Compound & Space group & Functional & Volume per atom [Å³ per atom] \\
\hline
SrNbIr$_{2}$Al & I-4m2, #119 & LAK & 20.6 \\